## tin monoxide (Pmn21)
LDA results
unit cell volume: 70.86 Å³
number of formula units Z: 2

## Li4AgI5 (I-4)
PBE results
unit cell volume (Z = 2): 678.6 Å³
volume per atom: 33.93 Å³

## TiNbC2 (P4/mmm)
PBE results
conventional cell volume (Z = 1): 43.05 Å³
volume per atom: 10.76 Å³

## In3BN2As2 (Cm)
r²SCAN results
unit cell volume: 289.9 Å³
number of formula units Z: 2

## KAgO2 (C2/m)
HSE06 results
unit cell volume (Z = 2): 133.6 Å³

## InSb2AlN4 (P3m1)
MACE-MPA-0 (machine-learned potential) results
cell volume V (8 atoms): 132.3 Å³
volume per atom: 16.54 Å³

## LaRh2Ge2 (I4/mmm)
r²SCAN results
cell volume V (Z = 2): 186.9 Å³

## SnGeHf2O8 (Imm2)
SevenNet-l3i5 (machine-learned potential) results
volume of the unit cell: 287.3 Å³
number of atoms in the cell: 24
volume per atom: 11.97 Å³

## AuIn4 (Ccce)
SevenNet-0 (machine-learned potential) results
unit cell volume: 511.6 Å³
number of atoms in the cell: 20

## Ca3Sc2O7 (I4/mmm)
HSE06 results
unit cell volume (24 atoms): 325.9 Å³
volume per atom: 13.58 Å³

## Ca2LaNbO6 (R3)
r²SCAN results
unit-cell volume (hexagonal axes): 431.6 Å³
number of formula units Z: 3

## MgHfIrAl (F-43m)
vdW-DF-C09 results
unit cell volume (Z = 4): 259.8 Å³
volume per atom: 16.24 Å³

## Ni2PBr (P-6m2)
PBE results
unit cell volume (4 atoms): 62.35 Å³

## Ge2PBr (Pmn21)
LDA results
cell volume V: 173.2 Å³
number of atoms in the cell: 8

## RbMnBi (P4/nmm)
BEEF-vdW results
cell volume V (Z = 2): 212.1 Å³

## TiCoAl2 (Cmmm)
HSE06 results
unit cell volume: 108.0 Å³
number of formula units Z: 2

## NiGe7V8O32 (Fmm2)
r2SCAN+U results
unit cell volume (192 atoms): 1851 Å³
volume per atom: 9.640 Å³

## KBe2B3O7 (C2/c)
r²SCAN results
volume of the unit cell (52 atoms): 554.3 Å³

## Cs2TeO2F4 (C2/m)
r²SCAN results
unit cell volume (18 atoms): 348.7 Å³
volume per atom: 19.37 Å³

## Y3GaN4 (P3m1)
LDA results
remark: doubtful: it relaxed to a cell whose proportions differ from the given one's by over 8%
cell volume (8 atoms): 122.3 Å³

## Ca2Ir2Ga (Immm)
r2SCAN+rVV10 results
cell volume: 201.4 Å³
number of formula units Z: 2

## calcium titanate (R3c)
r²SCAN results
unit cell volume (hexagonal axes): 339.9 Å³
number of atoms in the cell: 30

## CsPbClI2 (Pmmm)
WC results
unit-cell volume (Z = 1): 205.8 Å³

## In6S2Se3Te4 (Cm)
PBE+D3 results
unit-cell volume: 908.2 Å³
number of atoms in the cell: 30
volume per atom: 30.27 Å³